{"formula": "CsWOF5", "sg": "Imm2", "xc": "r2SCAN+rVV10", "unit cell volume [Å³]": 366.7, "number of atoms in the cell": 16, "volume per atom [Å³]": 22.92}